Computed values

BaMgB2O5 (C2) / DFT (r2SCAN) / electron density-of-states effective mass 0.53 mₑ / effective density of states in the conduction band at 300 K 9.7e+18 cm⁻³ / energy separation to the next conduction band 1.29 eV / effective mass (holes) 3.3 mₑ / valence-band density-of-states effective mass 6.7 mₑ / hole effective density of states (Nv) at 300 K 4.3e+20 cm⁻³